Computed values

At the DFT (r2SCAN) level, Mg$_{3}$Sn$_{2}$O$_{7}$ (space group Cmc2$_{1}$) shows an energy of formation of -2.36 eV/atom.

At the DFT (r2SCAN) level, FeRhAl$_{2}$ (space group P4/mmm) shows a plasma frequency of 2.91 eV, a rms Fermi velocity of 4.99 ×10⁵ m/s, a resistivity times mean free path of 30.4 ×10⁻¹⁶ Ω m², a lowest plasma frequency of 2.70 eV, a highest plasma frequency of 3.30 eV and a resistivity times mean free path along best axis of 25.2 ×10⁻¹⁶ Ω m².

At the DFT (r2SCAN) level, Ti$_{6}$O$_{2}$N (space group Pnnm) shows a nearest neighbours (Ti–N) of 2.08 Å and a nearest neighbours (Ti–O) of 2.10 Å.

At the DFT-PBEsol level, Pd$_{2}$Si (space group Fm$\bar{3}$m) shows a density of states within about 0.2 eV of the Fermi level of 0.576 states/eV per atom and a mean Fermi velocity of 5.513 10⁵ m/s.